| compound | symmetry | theory | cell volume (hexagonal axes) [Å³] | number of formula units Z |
|---|---|---|---|---|
| CdZnAlIn₃O₈ | R3m | r2SCAN+rVV10 | 518.4 | 3 |